DFT results

When Sr2Ca2SbAsO (space group I4mm) is calculated with r²SCAN+rVV10, the heat capacity at constant volume (50 K) is 57.4 J/(mol K), the heat capacity at constant volume (100 K) is 113.4 J/(mol K), the heat capacity at constant volume (200 K) is 151.9 J/(mol K), the heat capacity at constant volume (298 K) is 163.1 J/(mol K), the heat capacity at constant volume (600 K) is 171.5 J/(mol K) and the heat capacity at constant volume (1000 K) is 173.6 J/(mol K).